Computed values

[r2SCAN with independent particles and HSE06's gap, at long wavelengths] Nb₂CdTl₄O₈ [#12]: long-wave birefringence by independent particles = 0.023, long-wave refractive index by independent particles = 2.09